Calculated properties

compound, symmetry, method, energy above hull [meV/atom], cohesive energy [eV/atom], states at Fermi level [per eV per atom], unenhanced Sommerfeld coefficient [mJ/(mol K²)], density [g/cm³], formation energy with spin-orbit coupling [eV/atom]
trigonal Ga₂Pd₂HfMg, "P3̄m1, no. 164", DFT-r2SCAN, 54, 4.28, 0.47, 6.60, 9.18, -0.621